Computed values

## Ca2WCrO6 in P21/c
PBE+U results
cell volume V (Z = 2): 238.4 Å³

## face-centered cubic Au
rSCAN results
cell volume V (4 atoms): 70.22 Å³
volume per atom: 17.55 Å³

## LaTlInBiSe4 in P2/m
PET-OMat-S (machine-learned potential) results
cell volume V (Z = 1): 252.6 Å³
volume per atom: 31.58 Å³

## Sc2Te4Y in Cmcm
r2SCAN+rVV10 results
cell volume V: 808.4 Å³
number of atoms in the cell: 28

## BaBi2O9Ta2 in Fmm2
HSE06 results
cell volume V: 1612 Å³
number of atoms in the cell: 112

## O4S5U5 in I4/mmm
PBEsol results
cell volume V: 472.1 Å³
number of atoms in the cell: 28
volume per atom: 16.86 Å³

## Mo3N4Ti in P-6m2
LDA results
cell volume V: 76.61 Å³
number of formula units Z: 1

## LiZnVO4 in R3
r2SCAN results
cell volume V (hexagonal axes): 1632 Å³
number of atoms in the cell: 126

## Ca3HgN in Pm-3m
r2SCAN results
cell volume V: 116.2 Å³
number of atoms in the cell: 5
volume per atom: 23.24 Å³

## Al4CdSb4Te in R3m
LDA results
cell volume V (hexagonal axes): 878.6 Å³
number of formula units Z: 3

## iridarsenite (As2Ir)
PBE results
cell volume V (Z = 4): 216.6 Å³
volume per atom: 18.05 Å³

## Ta4Nb5 in P-3m1
SG4 results
cell volume V: 158.5 Å³
number of atoms in the cell: 9